Simulation summary

formula, space group, theory, absorption of a small sphere in water (400 to 700 nm) [μm²/μm³], absorption of a small sphere in water (700 to 1350 nm) [μm²/μm³]
Sn₄Cu₃, R3̄m, DFT (r2SCAN), 10, 2.3
NbTi₂N₃, Immm, DFT (r2SCAN), 46, 1.4
BiAgMg, R3m, r2SCAN+rVV10, 12, 3.4
AlPtTa₂, P4mm, DFT (r2SCAN), 13, 4.2
GaLa₄AsSe₂, P2/m, r2SCAN+rVV10, 17, 11
GaY₆Se₅, C2/m, DFT (r2SCAN), 23, 16
Ca2Pt4InAl3, P-4m2, DFT (r2SCAN), 30, 3.9
InRh₂Y, P4/mmm, DFT (r2SCAN), 18, 4.0
Bi₃YLa₂, P3̄m1, r2SCAN+rVV10, 11, 4.5
Zr₃Y, P6₃/mmc, DFT (r2SCAN), 13, 4.3
ordered La₃PTe₀.₅Se₁.₅, C2/m, r2SCAN+rVV10, 9.8, 27
Al₃Zn₄La₂Si, P4̄m2, DFT (r2SCAN), 12, 4.6
Ga₅Mo₂, P4/mbm, DFT (r2SCAN), 12, 4.4
ordered Ca₃In₀.₅Ga₀.₅, I4/mmm, DFT (r2SCAN), 52, 4.9
MoTiGe, Pnma, DFT (r2SCAN), 11, 4.5
AlNi₇Ca₂P₃, I4̄m2, DFT (r2SCAN), 24, 6.6
Fe₃GeTe₂, P6₃/mmc, r2SCAN+rVV10, 18, 5.3
Ni₁₂Y₂P₇, P6̄, DFT (r2SCAN), 18, 6.3
WZr₂B₆, P6/mmm, DFT (r2SCAN), 19, 4.8
Zn₁₁RhSc, C2/m, DFT (r2SCAN), 14, 4.0
AgAu7Ga2Sn2, I4/mmm, DFT (r2SCAN), 15, 2.2
Ni7Ga2Ge2, P-6m2, DFT (r2SCAN), 22, 5.1
Pd₃CaB, Cmcm, DFT (r2SCAN), 22, 7.1
SnTiSc₂C, P4/mmm, DFT (r2SCAN), 11, 4.3